With r2SCAN+U, we obtain for orthorhombic LuFeO3 [Pnma, no. 62] a net spin moment of 0.00 Bohr magnetons per atom. When it is measured, the saturation moment per atom is 0.0108 μB (orthoferrite, in a saturating field, weak ferromagnetic moment of canted antiferromagnet).
Calculations on YAl3O6 [C2/c, no. 15] with DFT-r2SCAN yield a net spin moment of 0.00 Bohr magnetons per atom.
Calculations on U2Rh2Ga [P4/mbm, no. 127] with WC yield a net spin moment of 0.48 Bohr magnetons per atom.
With DFT-r2SCAN, we obtain for CoSnAs [Pmn21, no. 31] a net spin moment of 0.00 Bohr magnetons per atom.